compound	symmetry	system	functional	remark	result
intermetallic Ba2Mg6ZnIn	R-3m, no. 166	-	r²SCAN	-	unscreened free-carrier plasma energy ħω_p 2.54 eV; lowest principal unscreened plasma frequency 1.80 eV; lowest plasmon energy ħω_pl 9.35 eV; plasmonic quality factor −ε1/ε2 at 633 nm 0.38; opaque-surface solar absorptance α_sol 36 %; visible light transmittance of a 10 nm film 23 %
NpRb2SbTe4	P2/m, no. 10	-	r2SCAN+rVV10 shifted to the HSE06 gap	-	static refractive index n(0) 2.87; electronic dielectric constant 8.22; n at 589 nm 3.49; optical birefringence (λ → ∞) 0.333; double refraction for 589 nm light 0.696; threshold energy for direct absorption of 1 per micrometer 2.01 eV
InAuSiTe4	I-4, no. 82	-	r²SCAN	-	net magnetization 0.00 Bohr magnetons per atom
Cs2YAcS4	P2/m	-	r2SCAN+rVV10	-	E_hull 27 meV atom⁻¹; atomization energy per atom 4.91 eV per atom; volumetric mass density 4.66 g cm⁻³; SOC-corrected formation energy -2.159 eV per atom
PbSn4Te5 (lead tin telluride)	R-3m, no. 166	-	PBEsol	without LO-TO splitting	ω_max(Γ) 135 cm-1
AgCuIn2S4 (silver copper indium sulfide)	I-4, no. 82	-	r2SCAN with spin–orbit coupling	The undoped crystal's own electrons and holes change the coefficient by 10 μV/K or more up to 10¹⁹ per cm³ at 600 K and up to 10¹⁹ at 900 K, and the second set's often at heavier doping and lower temperature too. Those values, of which some even have their sign reversed, hang on the gap, and on giving electrons and holes the same relaxation time. r2SCAN usually makes a gap too narrow. HSE06 gives these bands a gap of 1.26 eV	thermopower of the undoped material at 300 K assuming DOS-proportional scattering -697 uV/K; thermopower of the undoped material at 600 K assuming DOS-proportional scattering -322 uV/K; thermopower of the undoped material at 900 K assuming DOS-proportional scattering -200 uV/K
monoclinic HfO2	P21/c	C on O's site next to W on Hf's site	HSE06	the host may rearrange around C_O–W_Hf(+4); C_O–W_Hf can rearrange into a lower defect	(4+/2+) transition level above the valence band 2.22 eV; (4+/2+) transition level below the conduction band 3.47 eV
Ca4MgS5	Immm	(011) surface, ending in half a plane of Mg over S	r²SCAN	-	filled surface-state level above Ev 0.13 eV; direction-averaged surface stress (tensile positive) -0.3 N/m
TiGe (titanium germanide)	Pnma, no. 62	-	r²SCAN	-	G 78 GPa; Young's modulus of elasticity 197 GPa
In2AlF9 (indium aluminum fluoride)	P321, no. 150	positive charge carriers (holes)	r2SCAN with spin–orbit coupling	-	(PF/τ)_max (300 K) 28 ×10¹⁰ W/(m K² s); (PF/τ)_max (600 K) 31 ×10¹⁰ W/(m K² s); (PF/τ)_max (900 K) 30 ×10¹⁰ W/(m K² s)
ullmannite-type NiSbSe	-	-	r2SCAN+rVV10	-	bulk modulus B 101 GPa
Ta3B2	P4/mbm	-	HISS	-	DOS near EF (about ±0.4 eV) 0.205 states/eV per atom